At the DFT-r2SCAN level, Pt2Ge3 (P21/m) shows an energy above the convex hull of 50 meV/atom, an atomization energy per atom of 4.96 eV atom⁻¹, a density of states at the Fermi level of 0.33 per eV per atom, a γ_bare of 3.90 mJ/(mol K²), a density ρ of 11.09 g/cm3 and an E_form (SOC) of -0.339 eV atom⁻¹.
At the DFT-r2SCAN level, AlZrSc2O (P4/mmm) shows an energy above the convex hull of 66 meV/atom, an atomization energy per atom of 5.52 eV atom⁻¹, a density of states at the Fermi level of 0.60 per eV per atom, a γ_bare of 7.00 mJ/(mol K²) and a density ρ of 4.41 g/cm3.